First-principles data

MoNi3 (Pmmn), at 600 K / r²SCAN / frequency below which heat is carried (50%) 140 cm-1 / frequency below which heat is carried (90%) 219 cm-1
PtS (P42/m), at 300 K / r²SCAN / frequency below which heat is carried (50%) 62 cm-1 / frequency below which heat is carried (90%) 128 cm-1
half-Heusler CePtBi, 300 K / r2SCAN+rVV10 / frequency below which heat is carried (50%) 41 cm-1 / frequency below which heat is carried (90%) 89 cm-1
AgH3C5O3S (P-1), at 300 K / r²SCAN / frequency below which heat is carried (50%) 29 cm-1